Calculated properties

- LaZnFe2O6 (Pm): r²SCAN+U calculated smallest direct gap 0.55 eV
- GaAlN2 (P3m1): DFT-HSE06 calculated electronic band gap 4.2 eV
- Ag0.25Cu0.75AlTe2 (I-42d), chemically disordered alloy: DFT-HSE06 Ec(k ≈ (0.06, 0, 1)) − E_VBM 2.39 eV, band gap to the lowest conduction band at (0.5, 0.5, 0) on the Brillouin zone boundary 2.41 eV
- Ba3GaS4Br (Pnma): r²SCAN+rVV10 G 22.4 GPa, Young's modulus of elasticity 57.6 GPa, Poisson coefficient 0.29, density ρ 4.54 g/cc, modulus of hydrostatic compression 44.3 GPa, universal anisotropy factor AU 0.21
- Ta2Sb2S7 (Imm2), interstitial H: DFT-HSE06 (remark: further charges may be stable) transition level (+1/−1) above Ev 0.62 eV, transition level (+1/−1) below Ec 0.03 eV
- monoclinic Bi4Ti3O12, point defect H_i: DFT-HSE06 donor level (+1/0) above Ev 3.01 eV, donor level (+1/0) below Ec 0.82 eV, acceptor level (0/−1) above Ev 3.56 eV, acceptor level (0/−1) below Ec 0.28 eV
- RaUAs2 (R-3m): r²SCAN+rVV10 net magnetization 0.18 T, electron spin polarisation at εF 99 %
- AlN(10-10) with a CaSO4(001) overlayer: r²SCAN+rVV10 W_sep 0.779 J/m2, shortest film–substrate distance 1.89 Å, interface dipole Δ -0.598 eV
- HfRu2Zn (P4/mmm): DFT-r2SCAN plasma frequency ωp 5.62 eV, root-mean-square Fermi velocity 4.64 ×10⁵ m/s, ρ0 × λ 8.00 ×10⁻¹⁶ Ω m², smallest principal plasma frequency 5.27 eV, highest plasma frequency ωp in any direction 6.27 eV, resistivity × MFP along the best axis 6.25 ×10⁻¹⁶ Ω m²
- orthorhombic perovskite NaNiF3(001) surface, outermost layer 2 F, subsurface F: r²SCAN+U lowest empty surface level below the bottom of the conduction band 0.70 eV, average surface stress (fxx + fyy)/2 (positive in tension) 0.5 N/m
- MoAl (Pmma): DFT (LDA) density of states within about 0.2 eV of the Fermi energy 0.545 states/eV per atom, mean carrier speed at the Fermi energy 5.328 10⁵ m/s
- La2Pd4Al3Sn (P-4m2): DFT-r2SCAN heat of formation -0.9 eV/atom
- AgUCl6 (C2/m): r²SCAN+rVV10 closest U–Cl contact distance 2.51 Å, closest Ag–Cl contact distance 2.67 Å
- SrAg5In7 (Imm2): DFT-r2SCAN resistivity–mean free path product along the worst axis 19.8 ×10⁻¹⁶ Ω m²
- MnSb4 (C2/m): r²SCAN+rVV10 plasma frequency ωp 3.04 eV, root-mean-square Fermi velocity 5.06 ×10⁵ m/s, ρ0 × λ 28.2 ×10⁻¹⁶ Ω m², smallest principal plasma frequency 2.58 eV, highest plasma frequency ωp in any direction 3.34 eV, resistivity × MFP along the best axis 22.8 ×10⁻¹⁶ Ω m²
- Ca4AsSeSCl (I-4m2), -0.5% [100] uniaxial strain: DFT (LDA) calculated electronic band gap 1.3 eV